Computed values

cubic Ag-In compound AgIn₃ (Pm3̄m, cubic) by DFT-r2SCAN → unit-cell volume (4 atoms) 93.40 Å³, volume per atom 23.35 Å³
Ti3Pt2NiGa3 (P-62m) by DFT-PBEsol → unit-cell volume (Z = 1) 130.8 Å³
Ca2ZrO4 (Pbam) by DFT-r2SCAN → unit-cell volume (Z = 2) 185.2 Å³
hexagonal Lu-Ni-Pb compound LuNiPb (P6₃mc, hexagonal) by DFT-PBEsol → unit-cell volume (6 atoms) 119.3 Å³, volume per atom 19.88 Å³
Bi3NF6 (Pbcm) by DFT-r2SCAN → unit-cell volume 615.6 Å³, number of atoms in the cell 40, volume per atom 15.39 Å³
tetragonal Fe₃Ni₄As₄ (iron nickel arsenide) (P4mm, tetragonal) by DFT-r2SCAN → unit-cell volume (Z = 1) 151.6 Å³
Y9Al3N2 (P-3m1) by DFT-r2SCAN → unit-cell volume 330.0 Å³, number of formula units Z 1, volume per atom 23.57 Å³
monoclinic Cs₂NiAs₂ (cesium nickel arsenide) (P2₁/c, monoclinic) by DFT-r2SCAN → unit-cell volume (Z = 2) 401.4 Å³